First-principles data

r²SCAN run on Ta8N [P4_2/mnm, No. 136] (remark: metallic, and in good metals electrons carry most of the heat) finished: Pugh ratio (K/G) = 2.75, vl = 4.54 km s⁻¹, transverse sound velocity = 2.25 km s⁻¹, average sound velocity = 2.52 km s⁻¹, TD = 294 K, κ_min = 0.77 W/mK
r²SCAN run on Ba2Ag4Zn3Ga [P-4m2, No. 115] (remark: metallic, and in good metals electrons carry most of the heat) finished: Pugh ratio (K/G) = 5.44, vl = 3.06 km s⁻¹, transverse sound velocity = 1.17 km s⁻¹, average sound velocity = 1.33 km s⁻¹, TD = 139 K, κ_min = 0.37 W/mK